Q: What does r2SCAN give for Zn$_{5}$TeSe$_{4}$ (space group R3m, rhombohedral)?
A: The electron Frohlich coupling is 0.351, the electron polaron binding is 10 meV, the electron polaron mass is 0.13 m_e, the hole Frohlich coupling is 0.879 and the hole polaron binding is 26 meV.